When Ce1 P2 S7 Tl2 (space group P2₁/c) is calculated with HSE06, the theoretical bandgap is 3.26 eV.

We ran r²SCAN+rVV10 on beta-KBiP₂Se₆ and found that its principal component of the electric field gradient at the potassium site is -0.28 ×10²¹ V/m², its potassium electric field gradient (EFG) asymmetry parameter is 0.83, its absolute value of the nuclear quadrupole coupling constant of potassium is 0.404 MHz, its highest K NQR frequency is 0.224 MHz, its principal component of the electric field gradient at the bismuth site is -8.74 ×10²¹ V/m² and its bismuth electric field gradient (EFG) asymmetry parameter is 0.70.

We ran r²SCAN+rVV10 on Tl3Mn2Se4 (space group C2/c) and found that its density of states at the Fermi level with spin-orbit coupling is 0.25 per eV per atom.

We ran r2SCAN on As6 Ba1 Pt4 (space group C2/c) (temperature: 600 K) and found that its 50% quantile of the κL-weighted phonon frequency distribution for a 100 nm grain size is 55 1/cm and its 90% quantile of the κL-weighted phonon frequency distribution for a 100 nm grain size is 118 1/cm.

We ran r²SCAN+rVV10 on Ca2 Np1 Rb3 S6 (space group C2/m) and found that its first-neighbor distance r(Np–S) is 2.64 Å, its first-neighbor distance r(Ca–S) is 2.84 Å and its first-neighbor distance r(Rb–S) is 3.26 Å.

When Ag2InSe2S (space group Cc) is calculated with r²SCAN+rVV10, the mean atoms-in-molecules (AIM) basin volume for Ag is 22.3 Å3, the mean atoms-in-molecules (AIM) basin volume for In is 20.5 Å3, the mean atoms-in-molecules (AIM) basin volume for Se is 31.2 Å3 and the mean atoms-in-molecules (AIM) basin volume for S is 26.4 Å3.

When Ni4 Ti1 Zr1 (space group F4̄3m) is calculated with r2SCAN, the density of states at the Fermi energy is 1.04 per eV per atom.

When SmPN3 (space group C2/c) is calculated with r2SCAN, the E(VB) − E(VB−1) is 0.00 eV.

We ran an estimate of the branch point (r²SCAN+rVV10) on O3 Te1 (space group R3̄c) and found that its E_CNL − EV is 3.13 eV.

We ran r²SCAN+U on F2 Ni1 (space group Pbcn) and found that its theoretical bandgap is 4.92 eV. Experimentally, F2 Ni1 (P42/mnm) has a band gap of 9.0 eV.

We ran PBEsol on CuSbSn (space group R-3m) and found that its cell volume per atom is 22.4 Å³/atom.

We ran r2SCAN on KYP2S6 (space group P-1) and found that its 44 component of the elastic stiffness tensor in Voigt notation is 23.2 GPa, its 55 component of the elastic stiffness tensor in Voigt notation is 14.7 GPa, its 66 component of the elastic stiffness tensor in Voigt notation is 14.0 GPa, its 14 component of the elastic stiffness tensor in Voigt notation is -5.4 GPa, its 15 component of the elastic stiffness tensor in Voigt notation is 2.9 GPa and its 16 component of the elastic stiffness tensor in Voigt notation is 1.6 GPa.